First-principles data

Compound, Space group, Case, Method, Remark, Result
La3Mg2Ga4, C2/m, -, DFT (r2SCAN), -, states at the Fermi level 0.49 per eV per atom
ordered Ga0.2Al0.8P, #119, -, DFT (PBEsol), -, lowest optical phonon at the zone centre (negative if imaginary) 86.35 cm⁻¹; mean electronic relative permittivity 8.734; long-wavelength refractive index (mean over directions) 2.955; birefringence (extraordinary less ordinary index) -0.006
C17H12N2O4, #2, -, DFT (r2SCAN), -, r2SCAN gap without the coupling 2.01 eV
BeZnSi2P4, #82, "Li atom occupying a Zn lattice site (Li_{Zn}), in the growth environment that most promotes this defect", r²SCAN with HSE06 band edges, -, formation energy with Fermi level at valence band top (charge 0) 1.59 eV; formation energy with Fermi level at valence band top (charge -1) 1.66 eV
InB4Sb5(100) slab, #44, d_slab = 7.5 Å, HSE12, doubtful: this k-mesh is coarse for a metal, surface electron affinity 4.14 eV
PtAg3, Pm-3m, -, DFT (r2SCAN), -, volume 16.6 Å³ per atom
Cr3Al, #225, lattice parameters set to Co3Al values, hybrid DFT (HSE06), doubtful, largest spin moment on one atom 2.791 μB
Na5CaBr7, #63, -, r²SCAN+rVV10 shifted to the HSE06 gap, -, onset of direct absorption at 1 per μm 5.42 eV; computed onset above band gap 0.09 eV; onset of direct absorption at 10 per μm 6.21 eV; direct absorption at 589 nm 0.00 per μm; efficiency of an ideal solar cell 0.5 μm thick by direct absorption 0.0 %
Cu4O3, I41/amd, "-2.4% biaxial strain in the (110) plane, other dimensions held", PBEsol+DMFT, -, largest lasting moment of a d shell in the paramagnet 0.822 μB; largest instantaneous moment of a d shell 0.937 μB
Sc2PtSi, #11, -, DFT (r2SCAN), -, mean Bader charge (Sc) 1.63 e; mean Bader charge (Pt) -2.10 e; mean Bader charge (Si) -1.15 e
Mg2IrIn, #194, 193Ir Mössbauer spectrum, DFT (r2SCAN), -, isomer shift against Ir metal (Ir) 0.29 mm/s
NbV4Rh, #216, uniaxial strain ∥ [001]: +1.5%, DFT (PBEsol), -, "density of states within about 0.2 eV of the Fermi level 1.264 states/eV per atom; energy relative to the unstrained cell 1.706 meV/atom; uniaxial stress, positive in tension 2.672 GPa"